Computed values

GaInBP3 [Imm2, orthorhombic]; PET-MAD-S 1.6 (machine-learned potential); unit cell volume (12 atoms): 223.7 Å³
WTaHf6C8 [I4/mmm, tetragonal]; PET-OMAD-S (machine-learned potential); unit cell volume (Z = 2): 375.9 Å³; volume per atom: 11.75 Å³
Cu8TiZrSc2 [I4/mmm, tetragonal]; DFT-PBEsol; unit cell volume (24 atoms): 341.5 Å³
Ga2Te4S [C2/m, monoclinic]; r²SCAN+D3(BJ); unit cell volume (Z = 2): 416.8 Å³
δ-hafnium(III) nitride; DFT (LDA); unit cell volume: 88.97 Å³; number of atoms in the cell: 8
PuKRbO4 [Cmcm, orthorhombic]; DFT-r2SCAN; unit cell volume (28 atoms): 505.4 Å³
SnCuAg [I4/mmm, tetragonal]; DFT-PBEsol; unit cell volume: 209.6 Å³; number of formula units Z: 4
FeGe [Pm-3m]; TPSS; unit cell volume (Z = 1): 23.59 Å³
Bi2SSeCl2 [Cm, monoclinic]; r²SCAN+D3(BJ); unit cell volume: 346.0 Å³; number of atoms in the cell: 12
Y2Pt4ZnGa3 [P-4m2]; DFT-r2SCAN; unit cell volume (10 atoms): 182.0 Å³
AlGa5P4As2 [P3m1, trigonal]; MS-PBEl; unit cell volume: 260.3 Å³; number of formula units Z: 1
1T-VTe2 [P-3m1]; DFT (LDA) (remark: doubtful); unit cell volume: 71.26 Å³; number of atoms in the cell: 3; volume per atom: 23.75 Å³
WScYN4 [Pnma, orthorhombic]; DFT-r2SCAN; unit cell volume (Z = 4): 400.7 Å³; volume per atom: 14.31 Å³
MgEr2Se4 [Fd-3m, cubic]; r²SCAN+rVV10; unit cell volume: 1515 Å³; number of formula units Z: 8
Cd4Te2SSe [Cm, monoclinic]; Stillinger-Weber (force field); unit cell volume: 478.6 Å³; number of atoms in the cell: 16
SrAu4P2 [R-3m]; rVV10; unit cell volume (hexagonal axes, 21 atoms): 440.0 Å³; volume per atom: 20.95 Å³
Pu2H2TeSe [P-3m1, trigonal]; DFT-r2SCAN; unit cell volume: 115.1 Å³; number of atoms in the cell: 6; volume per atom: 19.18 Å³
SrBS2 [C2/m]; DFT-r2SCAN; unit cell volume (16 atoms): 366.9 Å³
zinc selenite [Pbca, orthorhombic]; PET-OMat (a learned potential that was trained on PBE), at its own relaxed structure and not DFT's; unit cell volume: 574.0 Å³; number of atoms in the cell: 40
Al5PAs4 [R3m, rhombohedral]; GFN1-xTB (tight binding); unit cell volume (hexagonal axes): 647.6 Å³; number of formula units Z: 3
Cd3PbSe2Te2 [Cm, monoclinic]; DFT-r2SCAN; unit cell volume: 530.7 Å³; number of atoms in the cell: 16; volume per atom: 33.17 Å³
Cs2AgSbCl6 double perovskite [Fm-3m]; r²SCAN+D3; unit cell volume: 1205 Å³; number of formula units Z: 4
MgTaCu2 [Pmmm]; MS-B86bl; unit cell volume (Z = 1): 59.68 Å³
LuCuO2 [R-3m]; DFT-r2SCAN; unit cell volume (hexagonal axes): 141.0 Å³; number of atoms in the cell: 12
CuZnPt7 [P312, trigonal]; DFT-HSE06; unit cell volume (9 atoms): 131.8 Å³
FeMoF6 [Pmn21]; r²SCAN+U; unit cell volume (48 atoms): 762.2 Å³
NiO [Fm-3m]; PET-MAD-S 1.6 (machine-learned potential); unit cell volume: 69.54 Å³; number of formula units Z: 4; volume per atom: 8.692 Å³
AlGaN2 [R-3m, rhombohedral]; PET-OMat-S (machine-learned potential); unit cell volume (hexagonal axes): 108.9 Å³; number of formula units Z: 3
NiIrGeSi [Pmc21, orthorhombic]; DFT-r2SCAN; unit cell volume: 110.7 Å³; number of formula units Z: 2
Ga2ZnPd4Fe [P4/mmm, tetragonal]; DFT-r2SCAN; unit cell volume: 113.3 Å³; number of atoms in the cell: 8
Al2CaSrSi2N6 [P1, triclinic]; rev-vdW-DF2; unit cell volume: 145.2 Å³; number of atoms in the cell: 12; volume per atom: 12.10 Å³
Pu2NpRb3S6 [C2/m, monoclinic]; r²SCAN+rVV10; unit cell volume: 682.8 Å³; number of formula units Z: 2; volume per atom: 28.45 Å³